First-principles data

compound & symmetry & theory & Pugh's ratio B/G & speed of sound (longitudinal) [km s⁻¹] & transverse elastic wave velocity v$_{t}$ [km s⁻¹] & average acoustic velocity [km s⁻¹] & Θ$_{D}$ [K] & κ$_{L}$,min [W/m·K] \\
\hline
RbBaAsS4 & P21/m & r²SCAN+rVV10 & 1.67 & 3.03 & 1.75 & 1.94 & 188 & 0.38 \\